DFT results

Task: estimate the DFT-PBEsol result for K2AuBr2Cl2 (Cmmm).
Answer: volume 30.8 Å³/atom

Task: estimate the DFT-r2SCAN result for the GaN(0001)–HfSn interface.
Answer: interface energy -1.01 J/m²

Q: What does DFT-HSE06 give for C20H18CdN8O10 (P-1, #2)?
A: The theoretical least direct gap is 2.52 eV and the theoretical band gap with spin-orbit coupling is 2.46 eV.

Task: estimate the r²SCAN+SOC result for Ir2Si (Fm-3m).
Answer: density of states within about 0.4 eV of the Fermi level 0.727 states/eV per atom